When calcium copper arsenide (CaCuAs) (P6_3/mmc, hexagonal) is calculated with r²SCAN, the largest ωLO among the polar modes is 243 1/cm. We ran r²SCAN and r²SCAN+rVV10 on cesium terbium zinc selenide (CsTbZnSe3) (Cmcm, orthorhombic) and found that its largest ωLO among the polar modes is 245 1/cm.